DFT results

According to DFT (r2SCAN), SrNi₅Ge₂P (Cmcm) has a unit cell volume (36 atoms) of 518.4 Å³.
According to DFT (r2SCAN), CsRb4I5 (R-3m) has a unit cell volume (hexagonal axes) of 1567 Å³, a number of formula units Z of 3 and a volume per atom of 52.24 Å³.
According to DFT (PBE), ZnFeNiO4 (Imma) has a unit cell volume of 282.7 Å³ and a number of atoms in the cell of 28.
At the r2SCAN+rVV10 level, ZrCu₂Zn (Fm-3m) shows a unit cell volume (16 atoms) of 231.0 Å³ and a volume per atom of 14.44 Å³.
At the GFN1-xTB (tight binding) level, MoSSe (P-6m2) (remark: doubtful: it relaxed to a cell whose proportions differ from the given one's by over 8%) shows a unit cell volume of 113.9 Å³, a number of atoms in the cell of 6 and a volume per atom of 18.98 Å³.
At the DFT (r2SCAN) level, Ti₂Zn₃Sn (Pmmm) shows a unit cell volume of 193.1 Å³ and a number of atoms in the cell of 12.
At the DFT (PBEsol) level, FeCoNi₆ (P4/mmm) shows a unit cell volume of 84.00 Å³ and a number of formula units Z of 1.
According to DFT (r2SCAN), K3Sr2P (P4/nmm) has a unit cell volume (Z = 2) of 625.2 Å³.
According to DFT (r2SCAN), Mn₃CSb (R-3m) has a unit cell volume (hexagonal axes, 15 atoms) of 208.0 Å³.
At the r2SCAN+rVV10 level, Ni₅BiTe₂ (I4/mmm) shows a unit cell volume (Z = 2) of 279.8 Å³ and a volume per atom of 17.49 Å³.
At the DFT (r2SCAN) level, Ba₂CdUO₆ (Fm-3m) shows a unit cell volume (40 atoms) of 647.6 Å³ and a volume per atom of 16.19 Å³.
At the PET-OMAD-S (machine-learned potential) level, Al₅P₄As (Cm) shows a unit cell volume (20 atoms) of 418.3 Å³.